DFT results

compound, symmetry, theory, result
GaIn₆P₄As₃, No. 160, DFT (PBEsol), conventional cell volume (hexagonal axes) 1083 Å³; number of formula units Z 3
LuVAg, Fmm2, DFT (PBEsol), unit cell volume (Z = 4) 228.2 Å³; volume per atom 19.02 Å³
ordered MgS₀.₅Se₀.₅, No. 160, MACE-MPA-0 (machine-learned potential), "unit cell volume (hexagonal axes, 12 atoms) 302.9 Å³"
SnF₄, No. 141, r2SCAN meta-GGA, volume of the unit cell 235.8 Å³; number of formula units Z 4; volume per atom 11.79 Å³
La3Pt4, R-3, r2SCAN+D4, unit cell volume (hexagonal axes) 969.8 Å³; number of atoms in the cell 42; volume per atom 23.09 Å³
CaC2, P42/mnm, PET-OMAD-S (machine-learned potential), conventional cell volume (6 atoms) 101.2 Å³
SnBi₃Ag₃S₈, No. 166, r2SCAN meta-GGA, "unit cell volume (hexagonal axes, Z = 3) 1048 Å³"
SnCuPd, No. 139, DFT (PBEsol), cell volume V (12 atoms) 195.8 Å³
TiMoPt2Ni2, Cm, DFT (PBEsol), volume of the unit cell 161.4 Å³; number of atoms in the cell 12; volume per atom 13.45 Å³
ordered FrNa₀.₅Li₀.₅Te, No. 115, PET-MAD-S 1.6 (machine-learned potential), conventional cell volume 234.8 Å³; number of atoms in the cell 6
GaAg₅Mn₂, No. 10, DFT (PBEsol), unit-cell volume (16 atoms) 255.4 Å³
IrNa₄O₄, No. 87, DFT (PBE), volume of the unit cell 251.1 Å³; number of atoms in the cell 18; volume per atom 13.95 Å³
CuLaO₂, No. 194, r2SCAN meta-GGA, conventional cell volume 144.7 Å³; number of atoms in the cell 8
CuTaSe₂, No. 186, DFT (PBEsol), unit cell volume 145.4 Å³; number of atoms in the cell 8
ordered Al₀.₅Ga₀.₅P₀.₅Sb₀.₅, No. 6, DFT-LDA, unit cell volume 189.8 Å³; number of atoms in the cell 8
pyrite TiO₂, -, rigid-ion Morse (force field), unit-cell volume (12 atoms) 119.1 Å³; volume per atom 9.927 Å³
InY₂Li₃F₁₂, No. 13, r2SCAN meta-GGA, unit cell volume (36 atoms) 416.2 Å³
LiI, No. 225, PET-OMat-S (machine-learned potential), volume of the conventional unit cell 217.8 Å³; number of atoms in the cell 8; volume per atom 27.22 Å³
PbCsICl₂, No. 123, r2SCAN meta-GGA, unit cell volume (5 atoms) 206.8 Å³; volume per atom 41.35 Å³
Rh₄Gd₆Te₁₅, No. 12, PBE+U, unit-cell volume (Z = 2) 1420 Å³
Ag₅Cu₃Ti, No. 44, EAM (force field), cell volume 283.5 Å³; number of atoms in the cell 18; volume per atom 15.75 Å³
BeCd4Se5, I-4, r2SCAN meta-GGA, unit-cell volume (Z = 2) 519.5 Å³
CaNi7Cd2In4, Ibam, DFT (PBE), unit cell volume (56 atoms) 940.2 Å³
Cu₂Rb₃O₅, No. 63, r2SCANh, cell volume V 860.8 Å³; number of formula units Z 4; volume per atom 21.52 Å³